Calculated properties

Sn7Si (R3m); DFT-r2SCAN; lowest optical phonon at the zone centre (negative if imaginary): 31.50 cm⁻¹
Zn2InSbO6 (R3, No. 146), (11-20) surface, outermost layer O, subsurface 2 O, from the bulk band edges; DFT-r2SCAN; surface ionization energy: 7.54 eV
V-Ir compound VIr2 (P4/mmm, No. 123), Vac_{Ir}⁰, Ir-rich; DFT-r2SCAN; formation energy: 2.87 eV
Ag2Cu2F7 (silver copper fluoride) (C2/m, No. 12); r2SCAN+U; states at the Fermi level per eV per atom of its element (Ag 4d): 0.70; states at the Fermi level per eV per atom of its element (Cu 3d): 0.028; states at the Fermi level per eV per atom of its element (F 2p): 0.082